formula  symmetry  system  theory  result
ZnSbF7  Imma, orthorhombic  CB electrons  HSE06 + SOC  highest power factor over relaxation time (300 K) 3.5 ×10¹⁰ W/(m K² s); highest power factor over relaxation time (600 K) 9.5 ×10¹⁰ W/(m K² s); highest power factor over relaxation time (900 K) 17 ×10¹⁰ W/(m K² s)
Ti4Al  Imma  (012) surface  PBEsol  work function 3.92 eV
MgMo2O7 (magnesium molybdenum oxide)  P21/c, monoclinic  -  r²SCAN  strongest Raman line 996 cm-1; strongest Raman line percent of area 17; strongest Raman line efficiency 130 ×10⁻⁹ per cm per sr; total Raman efficiency 730 ×10⁻⁹ per cm per sr; mean electronic permittivity 3.01
LaZnGeBr  R-3m, rhombohedral  -  r2SCAN+rVV10  field gradient Vzz (La) 3.29 ×10²¹ V/m²; field gradient's asymmetry (La) 0.00; quadrupole coupling size (La) 16.4 MHz; highest NQR line (La) 3.51 MHz; field gradient Vzz (Zn) 0.90 ×10²¹ V/m²; field gradient's asymmetry (Zn) 0.00
CeRh3  Pm-3m  -  PBEsol  energy of formation -0.59 eV/atom
Li2CdIn  F-43m  -  PBEsol  lattice constant a 6.661 Å; density 5.420 g/cm³; mean distance to the nearest neighbour 2.884 Å
Cd3SeTe2  I4/mmm, tetragonal  at 3 GPa  r²SCAN  density of states within about 0.2 eV of the Fermi level 0.288 states/eV per atom
CaLa2SnO6 (calcium lanthanum tin oxide)  R3, rhombohedral  -  PBEsol  volume 14.4 Å³/atom